Computed values

DFT-HSE06 predicts that Mg2Cd2Zn2Te5S [C2] has a calculated band gap of 2.03 eV.
RS-DDH+SOC predicts that C4H6O2S2 [P-1] has a calculated band gap of 5.09 eV.
DFT-HSE06 gives the Cs-In-Bi compound CsIn5Bi2 [P3m1] (on the lattice of CsNa5Bi2) a calculated band gap of 0.00 eV.
DFT-r2SCAN predicts that the tin carbide SnC2 [Pa-3] has a calculated band gap of 0.00 eV.